DFT results

RhPdO2 (R-3m) (-2.4% uniaxial strain along [0001]) was studied in PBEsol+DMFT, where its electronic heat capacity coefficient equals 1.808 mJ/(mol K²).